[r2SCAN] LiTiO2 (space group I4_1/amd): ratio of the second-greatest to the greatest of the three principal plasma energies = 0.90, share of sunlight that a flat surface absorbs = 45 %, transmittance of daylight through a film 10 nm thick = 78 %, plasmonic quality −ε1/ε2 at 633 nm = 0.79, reflectance at 633 nm = 68 %, mean ε2 of the transitions between bands from 800 to 2500 nm = 20.3
[r2SCAN] NbCuGe (space group Pnma): ratio of the second-greatest to the greatest of the three principal plasma energies = 0.90, share of sunlight that a flat surface absorbs = 46 %, transmittance of daylight through a film 10 nm thick = 22 %, plasmonic quality −ε1/ε2 at 633 nm = 0.00, reflectance at 633 nm = 51 %, contrast of the reflectance between polarisations at 633 nm = 3 points